First-principles data

[MACE-MPA-0 (machine-learned potential)] NaBaLaWO6 (space group F-43m): volume = 16.1 Å³/atom
[HSE06 + SOC] kyanite (Al2SiO5), CB electrons: Seebeck coefficient at 600 K (doping 1e+18 per cm³) = -469 μV/K, Seebeck coefficient at 600 K (doping 1e+19 per cm³) = -274 μV/K, Seebeck coefficient at 600 K (doping 1e+20 per cm³) = -106 μV/K
[r²SCAN] tetragonal CeBiPuO2 (space group I4mm): resistivity times mean free path along worst axis = 81.4 ×10⁻¹⁶ Ω m², spin polarisation of current = -50 %
[r²SCAN] orthorhombic TlIn2F7 (space group Cmmm): electron mass (along c) = 0.96 m_e, electron mass (along a) = 1.8 m_e, electron mass (along b) = 6.2 m_e
[r²SCAN+rVV10] cubic CaMnCr4Se8 (space group F-43m), +1% axial strain in the [111] direction: net moment = 1.21 μB/atom
[r²SCAN] orthorhombic Sr3Pt4In4 (space group Immm): states at Fermi level with spin-orbit coupling = 0.45 per eV per atom
[r²SCAN] orthorhombic Ga2Al2P3Sb (space group Cmm2): volume = 22.4 Å³/atom
[HSE06 + SOC] tetragonal RbK2PdF5 (space group P4/mbm), p-type carriers (remark: The holes are so heavy that they may hop rather than move in bands, which the calculation assumes): Seebeck coefficient at 900 K (doping 1e+18 per cm³) = 862 μV/K, Seebeck coefficient at 900 K (doping 1e+19 per cm³) = 664 μV/K, Seebeck coefficient at 900 K (doping 1e+20 per cm³) = 465 μV/K, Seebeck coefficient at 900 K (doping 1e+21 per cm³) = 264 μV/K
[DD-RSH-CAM] wurtzite InSb (space group P63mc), Sb vacancy: transition level above valence band (+1/0) = 0.45 eV, transition level below conduction band (+1/0) = 0.00 eV
[r²SCAN+U] monoclinic Ag3CrCl2F6 (space group C2/m): magnetisation = 0.062 T, spin polarisation at Fermi level = 85 %
[r²SCAN, against HSE06's band edges] AlN, substitutional arsenic on the nitrogen site: defect's donor level, below the conduction-band bottom = 4.15 eV, defect's deepest level, from the nearer band edge = 1.45 eV, peak of the defect's emission = 3.52 eV, defect's classical barrier to capture = 4.92 eV
[r²SCAN] tetragonal Ce3Ru4Ge13 (space group P42mc): magnetisation = 0.014 T, spin polarisation at Fermi level = -13 %
[BLYP] BaSrAgBi (space group F-43m), at 6 GPa: lowest optical phonon at the zone centre (negative if imaginary) = 68.57 cm⁻¹
[r²SCAN+rVV10] tetragonal Sn3Bi (space group P4/mmm): mean Bader basin volume (Sn) = 28.7 Å³, mean Bader basin volume (Bi) = 32.1 Å³
[r²SCAN] HfMoN2 (space group P-6m2), neutral N-on-Hf antisite, 32-atom cell, from the pure elements: defect formation energy = 10.21 eV
[PBEsol] InAlB2Sb2P2 (space group Pmm2): density of states within about 0.4 eV of the Fermi level = 0.327 states/eV per atom, shear modulus (Hill average) = 17.99 GPa, Young's modulus (Hill average) = 50.19 GPa, highest zone-centre vibration of the computed cell = 722.4 cm⁻¹, Poisson's ratio (Hill average) = 0.395, longitudinal speed of sound in a polycrystal = 4.571 km/s
[r²SCAN] monoclinic La4Sn2N (space group P21/m): mean Bader charge (La) = 1.41 e, mean Bader charge (Sn) = -1.97 e, mean Bader charge (N) = -1.70 e
[r²SCAN shifted to the HSE06 gap] monoclinic Ac5Ta2O12 (space group C2/m): refractive index at long wavelengths = 2.08, electronic permittivity = 4.34, refractive index at 589 nm = 2.03, birefringence at long wavelengths = 0.257, birefringence at 589 nm = 0.138, onset of direct absorption at 1 per μm = 1.76 eV
[r²SCAN+rVV10] monoclinic C12H14Cl2N4Pd2 (space group P21/c): volume = 10.1 Å³/atom
[HSE06 + SOC] orthorhombic Sr4MgSi2N6 (space group Fddd), p-type carriers: highest power factor over relaxation time (300 K) = 17 ×10¹⁰ W/(m K² s), highest power factor over relaxation time (600 K) = 27 ×10¹⁰ W/(m K² s), highest power factor over relaxation time (900 K) = 36 ×10¹⁰ W/(m K² s)
[HSEsol] orthorhombic KZrF5 (space group Immm): calculated band gap = 8.23 eV
[r²SCAN] monoclinic CuMgP2O7 (space group C2): energy above hull = 22 meV/atom, cohesive energy = 5.21 eV/atom, density = 3.69 g/cm³
[LDA] trigonal Be3Zn3S4Te2 (space group P3m1), -1.5% equibiaxial strain in (0001): calculated smallest direct gap = 1.267 eV
[PBE0] orthorhombic ordered Rb0.5Na2.5As (space group Immm): calculated band gap = 0.91 eV
[r²SCAN] ZrTaPd4 (space group Cmmm): states at Fermi level with spin-orbit coupling = 0.33 per eV per atom
[r²SCAN with HSE06 band edges] monazite-type LaVO4, lanthanum self-interstitial: zero phonon line (hole capture at charge +2) = 3.38 eV, relaxation energy (hole capture at charge +2) = 0.82 eV, emission peak if radiative (hole capture at charge +2) = 2.56 eV, emission width at 300 K (hole capture at charge +2) = 0.59 eV
[r²SCAN+rVV10] rhombohedral NaYS2 (space group R-3m): net moment = 0.00 μB/atom
[r²SCAN] tetragonal LiBSe2 (space group I-42d), -1.5% [001] uniaxial strain, lateral dimensions fixed: onset of strong absorption (10 per μm) = 4.205 eV, reflectance at 589 nm = 19.94 %, refractive index at 589 nm = 2.614, extinction coefficient at 589 nm = 0.000, refractive index at 193 nm = 2.702, extinction coefficient at 193 nm = 2.424
[r²SCAN] monoclinic Li2AuCd2 (space group C2/m): permittivity at 633 nm (ε1) = -18, permittivity at 633 nm (ε2) = 9.5
[optB86b-vdW] rhombohedral Ge3Te4 (space group R-3m): energy of formation = -0.06 eV/atom
[HSE06] a-O0.6667Zr0.3333, copper at an interstitial site, mean of the individual site values (remark: this method missed its lab check; a learned potential made the glass): vertical level above valence band (charge 0 to +1) = 3.09 eV, vertical level below conduction band (charge 0 to +1) = 2.08 eV, vertical level above valence band (charge -1 to 0) = 2.68 eV, vertical level below conduction band (charge -1 to 0) = 2.48 eV
[r²SCAN] orthorhombic La3PtN (space group Pnma): mean Bader basin volume (La) = 23.8 Å³, mean Bader basin volume (Pt) = 36.5 Å³, mean Bader basin volume (N) = 15.8 Å³